We ran DFT-r2SCAN on rock-salt ScS (space group Fm-3m) and found that its logarithmic mean energy of the phonons that couple in r2SCAN is 16.0 meV, its London penetration depth without defects in r2SCAN is 40 nm, its coherence length without defects in r2SCAN is 62 nm, its spread of the superconducting gap over the Fermi surface in r2SCAN is 54 % and its product of λ and the phonons' mean square energy in r2SCAN is 327 meV². We ran DFT-r2SCAN on Au5Sn (space group R32) and found that its logarithmic mean energy of the phonons that couple in r2SCAN is 5.9 meV, its London penetration depth without defects in r2SCAN is 37 nm, its coherence length without defects in r2SCAN is 1093 nm and its product of λ and the phonons' mean square energy is 35 meV².